DFT results

SevenNet-l3i5 (machine-learned potential) predicts that Sn4Se3Te [Cmmm, No. 65] has a V/N of 28.9 A^3/atom.